According to r²SCAN+rVV10, Cd4 Mg1 Se5 [I-4] has a lattice thermal conductivity in its best direction at 300 K by the Boltzmann equation in r2SCAN of 4.50 W/(m K).

At the r²SCAN level, Hg2 Mg1 Se3 [Imm2] shows a lattice thermal conductivity in its best direction at 300 K by the Boltzmann equation in r2SCAN of 0.98 W/(m K).

According to r²SCAN, Al1 Ga2 N3 [Imm2] has a lattice thermal conductivity in its best direction at 300 K by the Boltzmann equation in r2SCAN of 149.82 W/(m K).

According to r²SCAN+rVV10, Ba1 Si1 Sr1 [F-43m] (temperature: 300) has a lattice thermal conductivity in its best direction at 300 K by the Boltzmann equation in r2SCAN of 4.01 W/(m K), a mean lattice thermal conductivity with one isotope of each element at 300 K by the Boltzmann equation in r2SCAN of 4.03 W/(m K), a share of the heat-carrying phonons' scattering that is by four-phonon collisions in r2SCAN with dispersion forces at 300 K of 9.0 %, a free path beyond which half of the heat is carried at 300 K by the Boltzmann equation in r2SCAN of 42.8 nm, a lattice thermal conductivity along a at 300 K by the Boltzmann equation in r2SCAN of 4.01 W/(m K) and a lattice thermal conductivity along b at 300 K by the Boltzmann equation in r2SCAN of 4.01 W/(m K).

At the r²SCAN+rVV10 level, As1 K1 S2 [Cc] shows a lattice thermal conductivity in its best direction at 300 K by the Boltzmann equation in r2SCAN of 1.18 W/(m K).